r2SCAN+U run on CaYCrO4 (Aem2, No. 39) finished: unit cell volume (28 atoms) = 336.3 Å³, volume per atom = 12.01 Å³
DFT-r2SCAN run on Ni5Ge (Cmme, No. 67) finished: cell volume (24 atoms) = 261.1 Å³, volume per atom = 10.88 Å³
DFT (LDA) run on Cs4Na2PAs (P-6m2, No. 187) finished: cell volume (8 atoms) = 282.3 Å³
PET-OMat-S (machine-learned potential) run on SiGe (Cm, No. 8) finished: conventional cell volume = 526.9 Å³, number of formula units Z = 12
PET-OMAD-S (machine-learned potential) run on Hf2MoN3 (P-3m1, No. 164) finished: cell volume = 65.41 Å³, number of atoms in the cell = 6, volume per atom = 10.90 Å³
DFT-HSE06 run on TaMo3Ni2Co2 (Fmm2, No. 42) finished: unit-cell volume = 413.2 Å³, number of formula units Z = 4, volume per atom = 12.91 Å³
revPBE+D3 run on AgCd2GaS4 (Pmn2_1, No. 31) finished: cell volume (16 atoms) = 366.9 Å³
LAK run on SrS3 (Aea2, No. 41) finished: volume of the conventional unit cell = 413.5 Å³, number of atoms in the cell = 16, volume per atom = 25.84 Å³
DFT-PBEsol run on YCo2Cu (R-3m, No. 166) finished: volume of the unit cell (hexagonal axes, 36 atoms) = 510.8 Å³
DFT-HSE06 run on Mg3MoN4 (Pmn21) finished: unit cell volume = 203.5 Å³, number of atoms in the cell = 16, volume per atom = 12.72 Å³
MS2 run on WMoGeSi3 (P4/mmm, No. 123) finished: cell volume V = 164.7 Å³, number of formula units Z = 2
DFT-r2SCAN run on HfGeSi2O8 (P3) finished: unit cell volume = 223.3 Å³, number of atoms in the cell = 12